Crystal, Space group, System, Theory, Result
tetragonal MgCoB, "P4/nmm, no. 129", -, r2SCAN, E_form -0.16 eV per atom
layered perovskite Sr2RuO4, -, "neutral Sr vacancy, Sr-rich", r2SCAN, formation energy 5.70 eV
orthorhombic CuTa2O6, "Pmmm, no. 47", -, r2SCAN+U, energy separation between the spin-up and spin-down valence band maxima 0.14 eV; E_CBM(opposite spin) − E_CBM 0.08 eV
hexagonal FeCoSi, "P63/mmc, no. 194", -, r2SCAN, total magnetic moment per atom 1.09 μ_B/atom